Computed values

When cesium barium protactinium sulfide (Cs<sub>3</sub>Ba<sub>2</sub>PaS<sub>6</sub>) in #12 is calculated with r2SCAN+rVV10, the E<sub>hull</sub> is 0.0 meV/atom, the cohesive energy per atom is 4.68 eV per atom, the theoretical density is 4.49 g/cm3 and the DFT+SOC formation energy is -2.009 eV per atom. We ran DFT (r2SCAN) on CuAl2-type NiZr<sub>2</sub> and found that its phonon cutoff energy is 26 meV. We ran DFT (r2SCAN) on a potassium manganese chloride(100) slab in #127 (6.9 Å thin film) (remark: not the ground state) and found that its maximum site-projected spin moment is 4.514 μ_B. We ran DFT (r2SCAN) on silver copper fluoride (Ag<sub>5</sub>Cu<sub>2</sub>F<sub>12</sub>) in #12 and found that its log-log slope of magnetic moment versus volume is -0.39 and its bulk modulus is 62.3 GPa.